{"compound": "Ga-Al compound GaAl2", "space_group": "P4/nmm", "method": "r²SCAN+rVV10", "plasma frequency anisotropy ω_p,mid/ω_p,max along the principal axes": 1, "flat-surface solar absorptance [%]": 8, "visible light transmittance of a film 10 nm thick [%]": 7, "quasi-static Q_LSPR (−ε_1/ε_2) at 633 nm": 2.46, "power reflection coefficient at 633 nm [%]": 91, "ΔR between polarizations at 633 nm [points]": 1}
{"compound": "MgPd4Al3", "space_group": "I4/mmm", "method": "r2SCAN meta-GGA", "plasma frequency anisotropy ω_p,mid/ω_p,max along the principal axes": 1, "flat-surface solar absorptance [%]": 24, "visible light transmittance of a film 10 nm thick [%]": 68, "quasi-static Q_LSPR (−ε_1/ε_2) at 800 nm": 7.41, "power reflection coefficient at 800 nm [%]": 95, "ΔR between polarizations at 800 nm [points]": 0}